Simulation summary

When VTlCsF2Br4 (I-4m2, tetragonal) is calculated with SevenNet-0 (machine-learned potential), the volume of the conventional unit cell (Z = 2) is 576.6 Å³. We ran PET-OMat-S (machine-learned potential) on BaCs2Cl4 (I4/mmm, tetragonal) and found that its volume of the unit cell (Z = 2) is 644.9 Å³. We ran r²SCAN on HfYSbO6 (P312, trigonal) and found that its unit-cell volume is 119.1 Å³ and its number of formula units Z is 1. When GeSi2C3 (Cm) is calculated with r²SCAN, the volume of the unit cell (12 atoms) is 135.9 Å³. When CdCu3Ni2Eu (Pnma, orthorhombic) is calculated with PBE+U, the volume of the unit cell is 444.4 Å³ and the number of formula units Z is 4. We ran HSE06 on CaGeAs2 (I-42d) and found that its unit-cell volume (16 atoms) is 412.0 Å³ and its volume per atom is 25.75 Å³. We ran r²SCAN on SiGeO4 (P-421m, tetragonal) and found that its volume of the conventional unit cell is 102.6 Å³ and its number of formula units Z is 2. When Ni5Rh3Ag (Fmm2, orthorhombic) is calculated with PBEsol, the volume of the conventional unit cell is 442.8 Å³ and the number of atoms in the cell is 36.